With r²SCAN + spin-orbit coupling, we obtain for Co12ScB6 (R-3m) a Sc orbital magnetic moment (spin quantization axis along c) of 0.000 μB.
Calculations on NiCoLaSi2 (I-4m2) with r²SCAN + spin-orbit coupling yield a Co orbital magnetic moment (spin quantization axis along c) of 0.049 μB, a Ni orbital magnetic moment (spin quantization axis along c) of 0.020 μB, a m_orb(Co) for M ∥ a of 0.048 μB and a m_orb(Ni) for M ∥ a of 0.008 μB.
Calculations on Co3CrZr2 (R-3m) with r²SCAN + spin-orbit coupling yield a Cr orbital magnetic moment (spin quantization axis along c) of -0.026 μB, a Co orbital magnetic moment (spin quantization axis along c) of 0.081 μB and a m_orb(Co) for M ∥ a of 0.074 μB.
With r²SCAN + spin-orbit coupling, we obtain for Mn2Ca3O6 (I4/mmm) a Mn orbital magnetic moment (spin quantization axis along c) of -0.023 μB.